| crystal | symmetry | system | functional | remark | result |
|---|---|---|---|---|---|
| SiO2–GeO2–P2O5 glass (83.3 mol% SiO2, 12.5 mol% GeO2, 4.2 mol% P2O5) | - | - | r²SCAN+rVV10 | a learned potential made the glass; the cells have voids | density 2.39 g/cm³ |
| (11-20)-oriented ScTlGeCl6 surface | No. 149 | film thickness 10.0 Å | r²SCAN | - | surface electron affinity 3.57 eV |